Simulation summary

- AsGa4P2Sb (Cm): LDA conventional cell volume 355.7 Å³, number of formula units Z 2, volume per atom 22.23 Å³